DFT results

ScPd12Sn3 [P4/mmm]
functional: DFT-r2SCAN
energy above hull: 0.0 meV/atom
cohesive energy: 4.53 eV/atom
states at Fermi level: 0.18 per eV per atom
unenhanced Sommerfeld coefficient: 6.9 mJ/(mol K²)
density: 10.93 g/cm³
formation energy with spin-orbit coupling: -0.589 eV/atom

Cu2 F8 Sb1 [C2/m]
functional: DFT-r2SCAN
energy above hull: 83 meV/atom
cohesive energy: 3.62 eV/atom
states at Fermi level: 0.16 per eV per atom
unenhanced Sommerfeld coefficient: 4.2 mJ/(mol K²)
density: 4.61 g/cm³
formation energy with spin-orbit coupling: -2.040 eV/atom

Be1 Sb2 Sn1 [I-42d]
functional: r2SCAN+rVV10
isochoric heat capacity (50 K): 34.0 J/(mol K)
isochoric heat capacity (100 K): 59.2 J/(mol K)
isochoric heat capacity (200 K): 80.4 J/(mol K)
isochoric heat capacity (298 K): 89.2 J/(mol K)
isochoric heat capacity (600 K): 96.8 J/(mol K)
isochoric heat capacity (1000 K): 98.8 J/(mol K)

TiW7 [P4/mmm]
functional: PBEsol+DMFT
electronic heat capacity coefficient γ: 7.152 mJ/(mol K²)

Ca3 In5 Ni2 [P4/mbm]
functional: DFT-r2SCAN
energy above hull: 28 meV/atom
cohesive energy: 3.20 eV/atom
states at Fermi level: 0.45 per eV per atom
unenhanced Sommerfeld coefficient: 10.7 mJ/(mol K²)
density: 5.97 g/cm³

Ca1 O4 V2 [P2_1/c]
functional: harmonic phonons (r2SCAN+U, with PBEsol+U's Born charges)
vibrational entropy at 298 K by r2SCAN+U: 112.7 J/(mol K)
harmonic heat capacity at 298 K by r2SCAN+U: 133.0 J/(mol K)
lowest phonon among the waves that double the cell (negative if imaginary) by r2SCAN+U: 68 cm⁻¹
ratio of the lowest phonon gap's upper edge to its lower (1 if there is no gap) by r2SCAN+U: 1
highest phonon at Γ without the LO shift by r2SCAN+U: 680 cm⁻¹
most imaginary phonon (negative, or 0 if there is none) by r2SCAN+U: 0 cm⁻¹

Ge1 La1 Pd1 Si1 [Cmcm]
functional: DFT-r2SCAN
energy above hull: 0.0 meV/atom
cohesive energy: 5.06 eV/atom
states at Fermi level: 0.37 per eV per atom
unenhanced Sommerfeld coefficient: 3.52 mJ/(mol K²)
density: 7.06 g/cm³

O4 V1 W1 [I4_1md], -1.5% strain applied along the [100] axis
functional: PBEsol+DMFT
electronic heat capacity coefficient γ: 9.396 mJ/(mol K²)